Simulation summary

HfN on 1.8 nm HfO2 and 0.7 nm SiO2, cap plane with 1 Al and 1 Sc, oxygen plane with 3 vacant, contact plane with 4 vacant | Tsu-Esaki tunnelling with the PBEsol/HSE06 barrier and PBEsol band mass | log10 of the gate leakage current density -4.81 A/cm²